DFT results

crystal & symmetry & system & functional & remark & calculated band gap [eV] \\
\hline
HgTl2ClF & I-4m2 & - & PBE0-1/3 & - & 3.46 \\
CsV3F9 & P6/mmm, #191 & - & r²SCAN+U & - & 0.00 \\
PdRh5Te8 & F-43m & - & r²SCAN & - & 0.00 \\
La10MgTi7O30 & P3, #143 & - & G0W0 with spin-orbit coupling & - & 4.52 \\
Na2UPuSe4 & P2/m, #10 & - & r²SCAN+rVV10 & - & 0.00 \\
Li2Ga & Cmcm & +2% uniaxial strain along [010], other dimensions held & r²SCAN+SOC & - & 0.00 \\
IrRh2Pt & P4/mmm, #123 & - & r²SCAN+SOC & - & 0.00 \\
CsHoCoSe3 & Cmcm, #63 & - & HSE06 & 4f levels left out & 2.16 \\